Computed values

X1-gadolinium oxyorthosilicate; r2SCAN; root-mean-square displacement of gadolinium atoms along a at 298 K: 0.069 Å; r.m.s. amplitude of vibration of gadolinium parallel to the b axis at 298 K: 0.072 Å; rms thermal displacement of Gd atoms parallel to c at 298 K: 0.064 Å; root-mean-square displacement of silicon atoms along a at 298 K: 0.061 Å; r.m.s. amplitude of vibration of silicon parallel to the b axis at 298 K: 0.069 Å; rms thermal displacement of Si atoms parallel to c at 298 K: 0.065 Å
triclinic Ba3(PSe4)(PO4) (space group P-1); r2SCAN; root-mean-square displacement of barium atoms along a at 298 K: 0.136 Å; r.m.s. amplitude of vibration of barium parallel to the b axis at 298 K: 0.148 Å; rms thermal displacement of Ba atoms parallel to c at 298 K: 0.126 Å; root-mean-square displacement of phosphorus atoms along a at 298 K: 0.102 Å; r.m.s. amplitude of vibration of phosphorus parallel to the b axis at 298 K: 0.118 Å; rms thermal displacement of P atoms parallel to c at 298 K: 0.108 Å